Calculations on amorphous Zr50N40W10 with DFT (r2SCAN) (remark: a learned potential made the glass; some cells are partly ordered; this method failed its lab check) yield a total thermal conductivity at 300 K of 3.04 W/(m K), an electronic thermal conductivity at 300 K of 2.45 W/(m K) and a vibrational thermal conductivity at 300 K of 0.59 W/(m K).